rock-salt columbium carbide; MEAM (force field); unit cell volume (8 atoms): 94.82 Å³
orthorhombic In3GaN2As2 (Cmm2); rev-vdW-DF2; unit cell volume: 332.3 Å³; number of atoms in the cell: 16